1. CdRh2Se4 (space group Fd-3m): DFT (r2SCAN) density 6.88 g/cm³, energy above competing phases -1 meV/atom, cohesive energy 3.74 eV/atom
2. Sr2Cu3FeO5 (space group Cmcm): r²SCAN+U shear modulus 27 GPa, Young's modulus 72 GPa